Sc3PtAuIn3 (P-6) by r2SCAN => colour CIELAB (L*) 79, colour CIELAB (a*) 2, colour CIELAB (b*) 6, colour CIELAB (C*) 6
Fm-3m NbN(100) on Fddd TiGe2(111), fit 2 by r²SCAN+rVV10 => work of separation 1.46 J/m², shortest distance across 2.60 Å, contact potential -1.37 eV
cesium rubidium bromide Cs₂RbBr₃ (P3̄m1, #164) by r²SCAN+rVV10 => electron density of states mass 0.38 m_e, effective density of conduction states at 300 K 5.9e+18 per cm³, distance to the next conduction band 1.26 eV, hole mass 4.0 m_e, hole density of states mass 9.5 m_e, effective density of valence states at 300 K 7.4e+20 per cm³
thallium titanium sulfide Tl₂TiS₄ (Pbca, #61) by r²SCAN+rVV10 => band centre from the valence band top (filled shells, S 3p) -2.62 eV
Mg-Zr-Rh compound MgZrRh (P4/nmm, #129) by PBEsol+DMFT => largest lasting moment of a d shell in the paramagnet 0.031 μB, largest instantaneous moment of a d shell 1.129 μB, mass enhancement of the quasiparticles 1.031
titanium(III) bromide (TiBr₃) (P1̄, #2) by r²SCAN+U+rVV10 => mean electron effective mass 4.30 m_e
C12H22N4 (P-1) by r²SCAN+rVV10 => nearest neighbours (H–N) 1.01 Å, nearest neighbours (C–H) 1.09 Å, nearest neighbours (C–N) 1.31 Å
amorphous HfO2, interstitial Ag by HSE06 (remark: this method missed its lab check; a learned potential made the glass; often inside a band) => standard deviation over sites of the vertical level above valence band (charge +1 to +2) 0.09 eV